LaPdScTe3 (space group P21/m) was studied in HSE06 hybrid DFT, where its computed VBM–CBM gap equals 0.00 eV.
orthorhombic KPtS₃U (space group Cmcm) was studied in HSE06 hybrid DFT, where its computed VBM–CBM gap equals 0.45 eV.